DFT results

Formula & Symmetry & System & Theory & Remark & Result \\
\hline
AgHg2BS4 & #31 & - & r2SCAN+rVV10 & - & magnetic moment 0.00 μB/atom \\
Ba3Sr2Ca3 & #59 & - & r²SCAN & - & formation energy -0.02 eV/atom \\
Ga3BN4 & #8 & - & HSE06 & - & theoretical least direct gap 3.67 eV; density 5.79 g/cm³; energy above competing phases 281 meV/atom \\
SrLu2S2H4 & #139 & - & AM05 & doubtful: the gap is so narrow that the bands may be crossed or inverted & theoretical smallest direct gap 1.655 eV \\
Y2Si2O7 & P21/m & - & r²SCAN & - & percent change of axes for 1 percent of volume (a) 0.35; percent change of axes for 1 percent of volume (b) 0.32; percent change of axes for 1 percent of volume (c) 0.35 \\
KHf2Te4 & #12 & - & r2SCAN+rVV10 & - & wavelength (dip in reflectance) 470 nm; reflectance (dip in reflectance) 17 % \\
Eu(SeO3)Br & #62 & - & r²SCAN & - & electron mass (along a) 48 m_e \\
Cs2GeVF6 & #225 & - & r2SCAN+U & - & effective density of valence states at 300 K 3.6e+21 per cm³; distance to the next valence band of its spin 0.00 eV; distance to the valence top of the other spin 2.61 eV \\
Sc3HfCo8 & #160 & - & r²SCAN & - & plasma frequency 3.02 eV; rms Fermi velocity 2.20 ×10⁵ m/s; resistivity times mean free path 14.0 ×10⁻¹⁶ Ω m²; lowest plasma frequency 2.78 eV; highest plasma frequency 3.14 eV; resistivity times mean free path along best axis 13.2 ×10⁻¹⁶ Ω m² \\
BaInGeF & #129 & T = 300 K & r2SCAN+rVV10 & metallic, and in good metals electrons carry most of the heat; the lattice part leaves out scattering by electrons, so may be too high & lattice thermal conductivity 3.2 W/(m K); isotopically pure lattice thermal conductivity 3.2 W/(m K); lattice thermal conductivity in 100 nm grains 2.3 W/(m K); lattice thermal diffusivity 1.9 mm²/s; isochoric heat capacity 1.68 MJ/(m³ K); heat capacity weighted anharmonic linewidth percent of frequency 2.2 \\
Cs2CuNi3F12 & R-3m & - & r2SCAN+U & - & theoretical whole band gap of the insulating spin 4.45 eV \\
Cu2HgGeSeS3 & #8 & - & r²SCAN & - & lattice thermal conductivity in its best direction at 300 K by the Boltzmann equation in r2SCAN 1.87 W/(m K) \\